First-principles data

We ran r2SCAN+rVV10 on cubic ZrO2(110) deposited on orthorhombic Si2CN4(100) and found that its interface separation energy is 2.10 J/m2, its shortest nearest-neighbour distance across the interface is 1.64 Å and its interface dipole is -2.51 eV.
When orthorhombic Sb2S3(101) deposited on tetragonal CuGaSe2(110), fit 2 is calculated with r2SCAN+rVV10, the interface separation energy is 0.288 J/m2, the shortest nearest-neighbour distance across the interface is 2.27 Å and the interface dipole is -0.255 eV.
We ran r2SCAN+rVV10 on tetragonal BiOBr(001) deposited on tetragonal HgI2(001) and found that its interface separation energy is 0.166 J/m2, its shortest nearest-neighbour distance across the interface is 3.71 Å and its interface dipole is 0.153 eV.
We ran r2SCAN+rVV10 on Pm-3m TbHg(110) on Fm-3m DyH2(111) and found that its interface separation energy is 1.50 J/m2, its shortest nearest-neighbour distance across the interface is 2.24 Å and its work function difference (TbHg minus DyH2) is 0.76 eV.
When body-centered cubic Mo(111) deposited on rhombohedral Bi2Te2Se(0001) is calculated with r2SCAN+rVV10 (remark: this method failed a lab check: work of separation), the interface separation energy is 1.97 J/m2.
We ran r2SCAN+rVV10 on tetragonal CuInSe2(101) deposited on rhombohedral AgScO2(0001) and found that its interface separation energy is 1.48 J/m2, its shortest nearest-neighbour distance across the interface is 2.10 Å and its interface dipole is 1.84 eV.
When cubic YMg(110) deposited on body-centered cubic W(110) is calculated with r2SCAN+rVV10, the interface separation energy is 3.18 J/m2, the shortest nearest-neighbour distance across the interface is 2.78 Å and the work function difference (YMg minus W) is -1.31 eV.
We ran r2SCAN+rVV10 on hexagonal Hf(10-10) deposited on rhombohedral B6P(10-11) (remark: this method failed a lab check: work of separation) and found that its interface separation energy is 4.65 J/m2.